Crystal & Symmetry & Functional & Remark & Result \\
\hline
cubic YPd3(100) grown on cubic NiO(100) & - & r²SCAN+rVV10 & - & shortest distance across 2.26 Å; interface dipole -0.13 eV \\
MnPd4Au & Cmmm, #65 & r2SCAN & - & log moment slope with log volume 0.27; hydrostatic bulk modulus 165 GPa \\
CdAs2 & I4122, #98 & r²SCAN+rVV10 & - & bulk modulus 48 GPa \\
Y2Rh3PtSi4 & P-4m2, #115 & r2SCAN & - & absorption of a small sphere in water (400 to 700 nm) 22 μm²/μm³; absorption of a small sphere in water (700 to 1350 nm) 6.4 μm²/μm³ \\
RhAuZn2 & P4/mmm, #123 & r2SCAN & - & field gradient Vzz (Rh) 0.54 ×10²¹ V/m²; field gradient's asymmetry (Rh) 0.00; field gradient Vzz (Zn) 1.30 ×10²¹ V/m²; field gradient's asymmetry (Zn) 0.00; quadrupole coupling size (Zn) 3.84 MHz; highest NQR line (Zn) 1.15 MHz \\
Ba2Pt2In & C2/c, #15 & r2SCAN & - & formation energy -0.8 eV/atom \\
Ho2(C2O4)(HPO3)2·4H2O & P-1, #2 & HSE06 & 4f levels left out & calculated least direct gap 5.66 eV \\
Ba3WO6 & R-3, #148 & r²SCAN+SOC & - & valence spin splitting 0.00 meV; valence spin splitting coefficient α 0.00 eV Å; conduction spin splitting 0.00 meV; conduction spin splitting coefficient α 0.00 eV Å \\